According to HSE06, a chemically disordered alloy of Zr(S0.872O0.128)2 [P-3m1] has a theoretical bandgap of 1.94 eV. At the HLE17 level, CdGePSb [Pc] (P1 configuration, 50% heteroatomic pairs) (remark: doubtful: the gap is so narrow that the bands may be crossed or inverted) shows a theoretical bandgap of 0.04 eV. At the GW (G0W0@r2SCAN) level, La2ZnSe4 [Fd-3m] shows a theoretical bandgap of 1.33 eV. As measured, La2ZnSe4 (phase not stated) has a band gap of 1.86 eV. At the LAK level, CaZn2P2 [P-3m1] (at the r²SCAN equilibrium geometry) shows a theoretical bandgap of 1.44 eV. At the HSE03 level, Pd3Al [Cmmm] (in the unit cell of Ni3Al) shows a theoretical bandgap of 0.00 eV. According to GW (G0W0@r2SCAN), In2AsP [I-42d] has a theoretical bandgap of 0.89 eV. According to LDA, CdMnOS [Pmmn] (AFM ↑↓↑↓) has a theoretical bandgap of 0.00 eV. At the LC-ωPBE level, TlAsSe2 [P2_1/c] (geometry optimized at the r²SCAN+rVV10 level) shows a theoretical bandgap of 5.52 eV. According to HSE06, Cu2MnCr3O8 [R-3m] has a theoretical bandgap of 0.00 eV. According to HSE06, TiNb2CoIr2Al6 [Cmmm] has a theoretical bandgap of 0.00 eV. At the r²SCAN level, magnesium sulfite [P2_1/c] shows a theoretical bandgap of 5.34 eV. At the HSE06 level, SrFeN3 [Cmcm] shows a theoretical bandgap of 1.51 eV. At the r2SCAN+SOC level, LaFeF6 [Fm-3m] (-1.6% isotropic strain within the (110) plane) shows a theoretical bandgap of 2.58 eV. At the r2SCAN+rVV10 level, C6H9NO6 [Cc] shows a theoretical bandgap of 5.34 eV. According to HSE06, C11H11N9O3 [P-1] has a theoretical bandgap of 3.43 eV. According to r2SCAN+U+rVV10, Cs3Fe2Cl9 [P-3m1] has a theoretical bandgap of 2.24 eV. According to HSE03, the CaCu4Zn4(101) surface [I4/m] (t_film = 15.1 Å) has a theoretical bandgap of 0.00 eV. At the HSE06 level, Ta2W3Mo2 [R-3m] (+1% biaxial strain in the (0001) plane) shows a theoretical bandgap of 0.00 eV. At the HSE06 level, K2SF6 [Fm-3m] shows a theoretical bandgap of 5.09 eV. According to HSE06, MgZnO2 [Pmn2_1] (-0.8% isotropic strain within the (001) plane) has a theoretical bandgap of 3.51 eV. When Mg0.5Zn0.5O (alloy) is measured, the band gap is 4.5 eV (film). According to r2SCAN+U, KNi2(SeO4)2(OH)·H2O [Cm] has a theoretical bandgap of 3.51 eV. According to revTPSS, TiSnPt2S8 [P2/m] has a theoretical bandgap of 0.00 eV. According to DSH, Ti2SnGeO8 [Cmmm] (in the unit cell of Hf2SnGeO8) has a theoretical bandgap of 3.54 eV. At the LDA level, Ta2Sn2S7Se [P3m1] (uniaxial ε_[11-20] = +1.5%, ε_⊥ = 0) shows a theoretical bandgap of 0.00 eV. At the HSE06 level, C2H8ONI [P-1] shows a theoretical bandgap of 5.31 eV. At the r2SCAN+rVV10 level, Rb2PtS2 [Immm] shows a theoretical bandgap of 1.50 eV. At the GW (G0W0@r2SCAN) level, Pb3Si3N8 [P-6] (-0.8% isotropic strain within the (0001) plane) shows a theoretical bandgap of 1.21 eV. According to HSE06, LiBa2GaSe4 [P21/m] has a theoretical bandgap of 2.60 eV. At the HSE06 level, GaAsO4·H2O [C2/c] shows a theoretical bandgap of 5.17 eV. According to GW (G0W0@PBE), LaScAl2O6 [P4/mmm] (1 + 1 superlattice) has a theoretical bandgap of 3.71 eV. At the HSE06 level, BaSrAl4S4Se4 [C222] (at 4 GPa) shows a theoretical bandgap of 4.29 eV. At the HSE06 level, CsPuF3 [C2/m] shows a theoretical bandgap of 0.85 eV.